Within HSE06, a Ga_Si-P_Ge pair in zinc-blende SiGe (F-43m, no. 216) (an ordered alloy) is found to have an Eb for (Ga_Si–P_Ge)^0 formed from Ga_Si^- + P_Ge^+ (energy released on pairing) of 0.68 eV. A Ga_Sn-Zn_Sn pair in rutile SnO2 (P4_2/mnm, no. 136) was studied in HSE06, where its Eb for (Ga_Sn–Zn_Sn)^2- formed from Ga_Sn^- + Zn_Sn^- (energy released on pairing) equals 0.14 eV and its Eb for (Ga_Sn–Zn_Sn)^3- formed from Ga_Sn^- + Zn_Sn^2- (energy released on pairing) equals -0.72 eV.